Compound	Symmetry	Case	Functional	Remark	Result
RbLiBrCl	Cmcm	-	r²SCAN+rVV10	-	EFG tensor eigenvalue V<sub>zz</sub> for Cl 2.99 ×10²¹ V/m²; η<sub>Q</sub>(Cl) 0.09; Cl quadrupolar coupling constant C<sub>Q</sub> (absolute value) 5.91 MHz; highest NQR transition frequency for Cl 2.96 MHz
TmAu(110) [Pm-3m]/SnO(001) [P4/nmm] interface	-	-	r²SCAN+rVV10 with HSE06 band edges	this method failed a lab check: a barrier's change between two metals on one substrate; 4f levels left out	φ<sub>Bn</sub> -0.24 eV; φ<sub>Bp</sub> 0.48 eV
Hg<sub>5</sub>Te<sub>4</sub>Se	R3m	-	r²SCAN+SOC	The undoped crystal's own electrons and holes change the coefficient by 10 μV/K or more up to 10¹⁹ per cm³ at 300 K, up to 10²⁰ at 600 K and up to 10²⁰ at 900 K, and the second set's often at heavier doping and lower temperature too. Those values, of which some even have their sign reversed, hang on the overlap, and on giving electrons and holes the same relaxation time. r2SCAN can close a real gap. HSE06 gives these bands no gap	intrinsic Seebeck coefficient at 600 K with DOS scattering -61 uV/K; intrinsic Seebeck coefficient at 900 K with DOS scattering -82 uV/K
V2RhPt	P4/mmm	-	DFT (r2SCAN)	The state that began with all its spins parallel has lost its moments, and lies 12 meV per spin above this order in r2SCAN, which is far less than parallel spins do in the model. So its spins don't follow the model, and none of these values can be relied on	average on-site plus induced spin moment μ<sub>s</sub> per V 0.77 μB
(111)-oriented CeSb<sub>2</sub> surface	Cmce	terminated by Sb over Sb and Sb	r²SCAN+rVV10	-	γ<sub>surf</sub> 0.90 J/m2
MgTi<sub>2</sub>(PO<sub>4</sub>)<sub>3</sub>	R-3c	-	r²SCAN+U	-	total magnetic moment per atom 0.06 μB per atom
CsNaCrCl6	P312	-	SevenNet-0 (machine-learned potential)	-	lowest zone-centre optic mode frequency (negative when imaginary) 32.04 cm^-1
(010)-oriented Pd<sub>5</sub>Se surface	C2/m	thickness t = 4.3 Å	r²SCAN+D3(BJ)	-	γ<sub>surf</sub> 1.44 J/m2